Calculated properties

r2SCAN meta-GGA run on monoclinic Ba2SiS4 in No. 11 finished: high-frequency dielectric constant ε∞ (r2SCAN) = 4.52
r2SCAN meta-GGA run on rhombohedral Zn2In2O5 in No. 160 finished: high-frequency dielectric constant ε∞ (r2SCAN) = 4.44
r2SCAN meta-GGA run on orthorhombic TlO(OH) in No. 31 finished: high-frequency dielectric constant ε∞ (r2SCAN) = 6.19
r2SCAN meta-GGA run on tetragonal Hg2SnSe4 in No. 82 finished: high-frequency dielectric constant ε∞ (r2SCAN) = 9.52